[r2SCAN shifted to the HSE06 gap] SrTa2N4 [Cmcm]: theoretical onset above band gap = 0.32 eV, onset of direct absorption at 10 per μm = 2.37 eV, direct absorption at 589 nm = 4.3 per μm, efficiency of an ideal solar cell 0.5 μm thick by direct absorption = 23.1 %